Compound; Symmetry; Theory; Result
cubic Ca3 Sn1; Pm-3m, #221; PBEsol; "unit cell volume 120.8 Å³; number of atoms in the cell 4; volume per atom 30.21 Å³"
orthorhombic C₄H₆N₂O₂Ge; Pmmn, #59; HSE06+D3; "unit cell volume 343.4 Å³; number of formula units Z 2"
chalcopyrite ZnSnAs₂; -; PBEsol; "unit cell volume 401.3 Å³; number of atoms in the cell 16; volume per atom 25.08 Å³"
hexagonal Ce1 Fe1 Ge1 H2; P6₃/mmc, #194; r2SCAN; "unit cell volume 130.8 Å³; number of atoms in the cell 10"
monoclinic Ge1 Sc1; P2₁/m, #11; HSE06; unit cell volume (Z = 2) 76.13 Å³
orthorhombic Ca2 N1 O3 P1; Pnma, #62; r2SCAN; "unit cell volume 345.2 Å³; number of atoms in the cell 28; volume per atom 12.33 Å³"
triclinic Co1 Ni1 Pt2; P-1, #2; PET-OMat-S (machine-learned potential); unit cell volume (8 atoms) 107.2 Å³
orthorhombic Cu1 Ru1 Ta2; Cmmm, #65; PBEsol; unit cell volume (Z = 2) 120.4 Å³
scheelite-type YVO₄; -; PBEsol; unit cell volume (Z = 4) 279.2 Å³
GaAlP2; R3m; PBE; "unit cell volume (hexagonal axes, 12 atoms) 250.4 Å³; volume per atom 20.86 Å³"
CaCoSi2; P21/m; r2SCAN; "unit cell volume 131.2 Å³; number of atoms in the cell 8"
Cd3In2GaP3Se3; Cm; r2SCAN+SOC; "unit cell volume 624.7 Å³; number of formula units Z 2"